First-principles data

[PBEsol] Co2Cu2Al [I4/mmm]: C13 = 173.6 GPa, C33 = 207.1 GPa, C44 = 147.2 GPa, highest spin moment of any atom = 0.650 Bohr magnetons, ν (Hill average) = 0.324, aggregate compressional wave velocity VP = 5.947 km/s
[r²SCAN] CoRu2B2 [P4/mbm]: Bader partial charge averaged over Co sites = 0.19 e, Bader partial charge averaged over Ru sites = 0.15 e, Bader partial charge averaged over B sites = -0.24 e
[r²SCAN] L12 VIr3, for T = 300 K: frequency at 50% cumulative lattice thermal conductivity = 124 cm^-1, frequency at 90% cumulative lattice thermal conductivity = 199 cm^-1
[r²SCAN] Ca3Al2P4 [C2/c]: electron effective mass me* at 4° from c = 0.55 m0, conduction-band effective mass along b = 0.98 m0, mn* at 4° to the bc-plane normal = 1.5 m0
[r²SCAN] Ta4W3Mo4 [C2/m]: Ta 5d partial density of states at the Fermi level per eV per Ta atom = 0.42, W 5d partial density of states at the Fermi level per eV per W atom = 0.30, Mo 4d partial density of states at the Fermi level per eV per Mo atom = 0.31
[r²SCAN] amorphous Al0.61Ba0.39O0.998N0.204 (remark: a learned potential made the glass): εs = 12.662
[r²SCAN+rVV10] CF4 (tetrafluoromethane) [C2/c]: E above hull = 0.0 meV atom⁻¹, energy of cohesion = 4.29 eV atom⁻¹, theoretical density = 2.46 g/cc
[HSE06] Ca2V3O8 [P63]: computed Eg = 3.0 eV
[r²SCAN] Y2PtCu [P21/m]: Y 4d partial density of states at the Fermi level per eV per Y atom = 0.79, Pt 5d partial density of states at the Fermi level per eV per Pt atom = 0.11, Cu 3d partial density of states at the Fermi level per eV per Cu atom = 0.055
[r²SCAN+rVV10] NbV3O10(102) surface [P-4m2], outermost layer 2 O (out of VO3), subsurface V, O (out of VO), NbO (out of NbO3) and 2 O, from the bulk band edges: E_vac − E_CBM = 5.8 eV
[r²SCAN with HSE06 band edges] monoclinic gallium(III) oxide, C-for-O substitution (C_O), Wyckoff 4i, at 0.5 0 0.76 in direct coordinates (remark: further charges may be stable): (+/0) thermodynamic transition level above the valence band edge = 1.94 eV, donor ionization energy (+/0) = 2.24 eV, acceptor ionization energy (0/-) = 3.43 eV, (0/-) thermodynamic transition level below the conduction band edge = 0.75 eV
[r²SCAN+rVV10 with HSE06 band edges] ML BiOI on a VS2 electrode (remark: this method failed a lab check: a barrier's change between two contacts, against spectra): Schottky barrier height for holes = 1.259 eV
[r²SCAN+rVV10] Rh2SbTe2 [P63/mmc]: wavelength of the reflectance dip = 420 nm, reflectance at the dip = 45 %
[r²SCAN and HSE06] Pb2GdAl3O8 [Pn-3m]: total (electronic + ionic) dielectric constant = 16
[HSE06] Ca2AlRuO6 [C2/m]: electronic part of the relative permittivity (εel) = 5.16, index of refraction = 2.27, optical birefringence = 0.016, optical reflectivity at photon energies below Eg = 0.151, optical polarizability = 14.9 Å³ per formula unit
[Boltzmann equation in the hybrid HSE06] GaVO3 [P-1], temperature: 300: average frequency-normalised phonon broadening at 300 K at the HSE06 level = 0.9 %, fractional contribution of the wave-like channel to κph at T = 300 K (BTE, HSE06 force constants) = 0.94 %